First-principles data

We ran mBEEF on YAlWO6 (space group P312) and found that its unit cell volume is 106.2 Å³ and its number of atoms in the cell is 9.

When LaScO3 (space group P-6m2) is calculated with MS2, the unit cell volume is 92.94 Å³ and the number of formula units Z is 1.

When YSc2InN4 (space group I-4m2) is calculated with PET-OMAD-S (machine-learned potential), the unit cell volume (16 atoms) is 197.4 Å³ and the volume per atom is 12.34 Å³.

When Fr2PdBr5 (space group P4/mmm) is calculated with r2SCAN+rVV10, the unit cell volume is 302.8 Å³ and the number of formula units Z is 1.

We ran r2SCAN+D3(BJ) on orthorhombic La₂GaSi₂ (space group Immm, No. 71) and found that its unit cell volume (10 atoms) is 232.5 Å³.

We ran MACE-MPA-0 (machine-learned potential) on tetragonal Rh₂Cu (space group I4/mcm, No. 140) and found that its unit cell volume is 164.9 Å³, its number of atoms in the cell is 12 and its volume per atom is 13.74 Å³.

We ran r2SCAN meta-GGA on monoclinic Ga₂MoO₅ (space group C2/m, No. 12) and found that its unit cell volume is 184.8 Å³ and its number of atoms in the cell is 16.

We ran DFT (PBEsol) on monoclinic InGa₂PSb₂ (space group Cm, No. 8) and found that its unit cell volume (12 atoms) is 330.5 Å³.

When monoclinic Rb₂YScSe₃S (space group Pm, No. 6) is calculated with HSE06 hybrid DFT, the unit cell volume is 226.7 Å³ and the number of formula units Z is 1.

When monoclinic YScCo₂Ge₄ (space group P2₁/m, No. 11) is calculated with r2SCAN meta-GGA, the unit cell volume is 271.4 Å³ and the number of formula units Z is 2.

When C15H15F2N3O4S (space group P-1) is calculated with r2SCAN+rVV10, the unit cell volume (Z = 2) is 776.8 Å³.

When tetragonal CaZn₃Al (space group I4mm, No. 107) is calculated with HSE06 hybrid DFT, the unit cell volume is 197.8 Å³ and the number of formula units Z is 2.